With optB88-vdW, we obtain for TiFe (space group Pm-3m) a μ_spin(Ti) of 0.00 μB and a μ_spin(Fe) of 0.00 μB.